Simulation summary

Compound & Symmetry & Functional & Result \\
\hline
La4Ni3Pd & Pmm2 & r2SCAN & electrons per atom (filled shells, La 5d) 2.3; band centre from the Fermi level (filled shells, La 5d) -2.00 eV; electrons per atom (filled shells, La 4f) 0.2; band centre from the Fermi level (filled shells, La 4f) -1.67 eV; electrons per atom (filled shells, Ni 3d) 8.9; band centre from the Fermi level (filled shells, Ni 3d) -1.75 eV \\
Pm-3m LaSn3(110) on P63/mmc BN(0001), fit 2 & - & r2SCAN+rVV10 & shortest distance across 3.51 Å; interface dipole 0.745 eV \\